First-principles data

Within r2SCAN, La6IrIn3 (#58) is found to have an E_f of -0.56 eV/atom.